Cu<sub>6</sub>InSc<sub>12</sub> in Im-3
functional: DFT-r2SCAN
modulus of rigidity (G): 37.2 GPa
Young modulus: 96.0 GPa
Poisson ratio: 0.29
ρ: 4.49 g/cm3
bulk modulus: 76.7 GPa
A^U: 0.02

SbSnTa<sub>6</sub> in Pm-3
functional: DFT-r2SCAN
modulus of rigidity (G): 72.5 GPa
Young modulus: 194 GPa
Poisson ratio: 0.34
ρ: 14.9 g/cm3
bulk modulus: 196 GPa
A^U: 1.1

As<sub>2</sub>BaPt in P2/m
functional: r²SCAN+rVV10
modulus of rigidity (G): 31.5 GPa
Young modulus: 81.4 GPa
Poisson ratio: 0.29
ρ: 8.01 g/cm3
bulk modulus: 58.8 GPa
A^U: 4.0

manganese(II) hexafluoroarsenate in I-42d
functional: r²SCAN+U
modulus of rigidity (G): 6.6 GPa
Young modulus: 17.7 GPa
Poisson ratio: 0.35
ρ: 3.34 g/cm3
bulk modulus: 19.9 GPa
A^U: 11

Mg2MnTi2S6 in C2/m
functional: DFT-r2SCAN
modulus of rigidity (G): 45.0 GPa
Young modulus: 112 GPa
Poisson ratio: 0.24
ρ: 3.26 g/cm3
bulk modulus: 72.3 GPa

Au<sub>2</sub>La<sub>3</sub>Sn<sub>2</sub> in C2/m
functional: DFT-r2SCAN
modulus of rigidity (G): 26.1 GPa
Young modulus: 69.1 GPa
Poisson ratio: 0.33
ρ: 8.53 g/cm3
bulk modulus: 64.8 GPa
A^U: 0.43

Cu<sub>2</sub>HgSSiTe<sub>3</sub> in Cm
functional: r²SCAN+rVV10
modulus of rigidity (G): 24 GPa
Young modulus: 64 GPa

LaPtO3 in Pbcm
functional: DFT-r2SCAN
modulus of rigidity (G): 47 GPa
Young modulus: 123 GPa

Hf<sub>6</sub>NiSn<sub>2</sub> in P-62m
functional: DFT-r2SCAN
modulus of rigidity (G): 68.6 GPa
Young modulus: 175 GPa
Poisson ratio: 0.27
ρ: 12.2 g/cm3
bulk modulus: 129 GPa
A^U: 0.67

NbSb in Cmcm
functional: DFT-r2SCAN
modulus of rigidity (G): 73 GPa
Young modulus: 185 GPa

Hf<sub>3</sub>O<sub>8</sub>Zr in I-42m
functional: DFT-r2SCAN
modulus of rigidity (G): 63 GPa
Young modulus: 171 GPa

C5H12N8O8 in I-4
functional: r²SCAN+rVV10
modulus of rigidity (G): 11.2 GPa
Young modulus: 28.4 GPa
Poisson ratio: 0.27
ρ: 1.89 g/cm3
bulk modulus: 19.9 GPa
A^U: 1.0

BeGeN<sub>2</sub> in Pna2<sub>1</sub>
functional: DFT-r2SCAN
modulus of rigidity (G): 157 GPa
Young modulus: 377 GPa

CrRh<sub>9</sub>V<sub>2</sub> in P4/mmm
functional: DFT-r2SCAN
modulus of rigidity (G): 160 GPa
Young modulus: 398 GPa
Poisson ratio: 0.24
ρ: 11.1 g/cm3
bulk modulus: 260 GPa
A^U: 0.38

Co<sub>3</sub>Ni<sub>3</sub>Ti<sub>2</sub> in Pmmm
functional: DFT-r2SCAN
modulus of rigidity (G): 109 GPa
Young modulus: 277 GPa

HfRh4Zn2In in P4/mmm
functional: DFT-r2SCAN
modulus of rigidity (G): 80.8 GPa
Young modulus: 212 GPa
Poisson ratio: 0.31
ρ: 11.6 g/cm3
bulk modulus: 191 GPa
A^U: 0.23

Co<sub>2</sub>MgMnO<sub>6</sub> in R3
functional: r²SCAN+U
modulus of rigidity (G): 123 GPa
Young modulus: 307 GPa

Ir<sub>2</sub>NiS<sub>4</sub> in Fd-3m
functional: DFT-r2SCAN
modulus of rigidity (G): 42.3 GPa
Young modulus: 110 GPa
Poisson ratio: 0.31
ρ: 8.14 g/cm3
bulk modulus: 94.5 GPa
A^U: 0.09

Sr2Co3 in P-3m1
functional: r²SCAN+rVV10
modulus of rigidity (G): 15.6 GPa
Young modulus: 41.5 GPa
Poisson ratio: 0.33
ρ: 4.59 g/cm3
bulk modulus: 37.0 GPa
A^U: 5.8

BFeTa in P-62m
functional: DFT-r2SCAN
modulus of rigidity (G): 186 GPa
Young modulus: 452 GPa

Si<sub>4</sub>Ti<sub>3</sub> in Cmcm
functional: DFT-PBEsol
modulus of rigidity (G): 86 GPa
Young modulus: 216 GPa

Mo<sub>4</sub>Rh<sub>5</sub>V in Pmmm
functional: DFT-r2SCAN
modulus of rigidity (G): 141 GPa
Young modulus: 362 GPa
Poisson ratio: 0.29
ρ: 11 g/cm3
bulk modulus: 282 GPa
A^U: 1.1

CCaF in C2/m
functional: DFT-r2SCAN
modulus of rigidity (G): 20.5 GPa
Young modulus: 55.8 GPa
Poisson ratio: 0.36
ρ: 2.67 g/cm3
bulk modulus: 66.6 GPa
A^U: 12

Ir<sub>3</sub>Te<sub>8</sub> in R-3
functional: r²SCAN+rVV10
modulus of rigidity (G): 58.8 GPa
Young modulus: 142 GPa
Poisson ratio: 0.21
ρ: 9.85 g/cm3
bulk modulus: 80.2 GPa
A^U: 0.24